Calculated properties

Task: estimate the HSE result for orthorhombic Sc2AgAl (space group Cmcm, #63).
Answer: computed band gap 0.00 eV

Q: What does r²SCAN give for trigonal BaGe2 (barium digermanide) (space group P-3m1, #164)?
A: The states at the Fermi level is 0.097 per eV per atom.